{"compound": "SiO2", "space_group": "Ibam, no. 72", "system": "Cu_{Si} center (site 1 of 2), 1 in 12", "method": "DD-r2SCANH", "theoretical E_LUMO − E_HOMO [eV]": 3.985, "total magnetic moment per cell [Bohr magnetons]": 3, "maximum local spin moment [Bohr magnetons]": 1.166}
{"compound": "Fe0.25Sc0.75F3", "space_group": "R-3c", "system": "random alloy", "method": "r2SCAN+U", "E_f [eV atom⁻¹]": -3.86}
{"compound": "W2VMoSe8", "space_group": "P2, no. 3", "method": "DFT-LDA", "theoretical VBM–CBM gap [eV]": 0.00}
{"compound": "LiTiO(AsO4)", "space_group": "Pnma", "method": "r2SCAN meta-GGA", "effective mass of holes in the b direction [m_0]": 2.1, "hole effective mass along a [m_0]": 3.8, "mh* along c [m_0]": 4.7}
{"compound": "MgZn2O3", "space_group": "P-3m1", "system": "+0.8% biaxial strain in the (0001) plane", "method": "MACE-MPA-0 (machine-learned potential)", "strain energy [meV per atom]": 1.330, "direction-averaged in-plane stress σip (positive for tension) [GPa]": 2.619}
{"compound": "Fe2Co", "space_group": "Cmmm", "method": "r2SCAN meta-GGA", "Re(ε) at 633 nm": -0.49, "imaginary part of the dielectric constant at a wavelength of 633 nm": 20}
{"compound": "AgYCa2Se4", "space_group": "P2/m, no. 10", "method": "r2SCAN+rVV10", "E_above_hull [meV per atom]": 49, "crystal binding energy relative to isolated atoms [eV atom⁻¹]": 4.68, "mass per unit volume [g/cm3]": 4.97}
{"compound": "CdO", "space_group": "P63mc, no. 186", "system": "conduction-band electrons", "method": "r2SCAN+SOC", "remark": "The undoped crystal's own electrons and holes change the coefficient by 10 μV/K or more up to 10¹⁸ per cm³ at 300 K, up to 10¹⁹ at 600 K and up to 10¹⁹ at 900 K, and the second set's often at heavier doping and lower temperature too. Those values hang on the gap, and on giving electrons and holes the same relaxation time. r2SCAN usually makes a gap too narrow", "maximum S²σ/τ at 900 K [×10¹⁰ W/(m K² s)]": 6.1}
{"compound": "ZnCu2La", "space_group": "R3m, no. 160", "method": "r2SCAN meta-GGA", "number of electrons in occupied 5d states per La atom": 2.5, "normalized first moment of the occupied La 5d projected density of states about EF [eV]": -1.93, "number of electrons in occupied 4f states per La atom": 0.2, "normalized first moment of the occupied La 4f projected density of states about EF [eV]": -1.71, "number of electrons in occupied 3d states per Cu atom": 9.8, "normalized first moment of the occupied Cu 3d projected density of states about EF [eV]": -3.17}
{"compound": "GeSi3", "space_group": "Pmma", "system": "-1% uniaxial strain along [100]", "method": "Tersoff (force field)", "strain energy [meV per atom]": 0.908, "longitudinal stress in uniaxial tension (+) or compression (−) [GPa]": -1.392}
{"compound": "Au5Cu", "space_group": "Cmmm, no. 65", "method": "r2SCAN meta-GGA", "lowest zone-centre optic mode frequency (negative when imaginary) [cm-1]": 58.15}
{"compound": "OsFr2Br6", "space_group": "Fm-3m, no. 225", "method": "HSE06 hybrid DFT", "theoretical VBM–CBM gap [eV]": 1.50}